Computed values

| formula | symmetry | method | result |
|---|---|---|---|
| Sn₃NiNd₂ | P6/mmm | PBE | unit cell volume (12 atoms) 310.9 Å³ |
| Br | I4/mmm | LDA | cell volume 52.50 Å³; number of atoms in the cell 2 |
| PbGaTi₆ | Pm3̄ | PBE | unit-cell volume (Z = 1) 140.0 Å³ |
| tetragonal KN₃ | - | r2SCAN+D4 | unit cell volume 256.8 Å³; number of atoms in the cell 16 |
| GePb₂ | P3m1 | PBEsol | unit cell volume (Z = 4) 415.5 Å³ |
| ZrSc₄N₅ | I4/m | HSE06 | unit cell volume 227.7 Å³; number of atoms in the cell 20 |
| Ti₄Cu₃NaO₁₂ | P1̄ | r2SCAN | conventional cell volume (Z = 2) 414.8 Å³; volume per atom 10.37 Å³ |
| Zr2TaHfN4 | P-6m2 | PBEsol | cell volume 90.43 Å³; number of formula units Z 1 |